DFT results

We ran DFT (r2SCAN) on monoclinic La2ScIn in P21/m and found that its average volume per atom is 31 Å³/atom.
We ran EAM (force field) on monoclinic Co3Au7 in C2/m and found that its average volume per atom is 15 Å³/atom.
We ran DFT (r2SCAN) on orthorhombic PdCu2Zn2 in Immm and found that its average volume per atom is 13 Å³/atom.
When tetragonal HfTiMoCo in P4mm is calculated with r²SCAN+rVV10, the average volume per atom is 16 Å³/atom.
We ran DFT-PBEsol on CaGaAlSe2S2 in P21 (+0.8% biaxial strain in the (010) plane) and found that its average volume per atom is 24 Å³/atom.
We ran hybrid DFT (HSE06) on tetragonal MgCdTe2 in P-4m2 and found that its average volume per atom is 34 Å³/atom.
We ran r²SCAN+rVV10 on hexagonal LiAl2(OH)6Br in P63/mcm and found that its average volume per atom is 10 Å³/atom.
When Zr3NiPt2Ga2Al in Amm2 is calculated with DFT (r2SCAN), the average volume per atom is 17 Å³/atom.
We ran DFT (r2SCAN) on tetragonal AlNbO4 in I41md and found that its average volume per atom is 10 Å³/atom.
When delafossite PdCoO2 is calculated with MACE-MPA-0 (machine-learned potential), the average volume per atom is 11 Å³/atom.
We ran DFT (r2SCAN) on monoclinic Ga3SiCN3 in Pm and found that its average volume per atom is 11 Å³/atom.
We ran r²SCAN+D3(BJ)-ATM on TiMg in P4/nmm and found that its average volume per atom is 19 Å³/atom.